First-principles data

According to r²SCAN+rVV10, HgZn4S5 (I-4) has a magnetic moment of 0.00 μB/formula unit.
At the r2SCAN level, HfNi2Si2 (I4/mmm) shows a total magnetic moment per formula unit of 0.00 μB.
According to r2SCAN, Sc5Zr3N8 (R-3m) has a net magnetic moment of 0.00 μB/formula unit.
At the r2SCAN level, Ni6Cu12O (P21/m) (remark: the magnetic order is undecided) shows a magnetic moment per formula unit of 3.92 μB.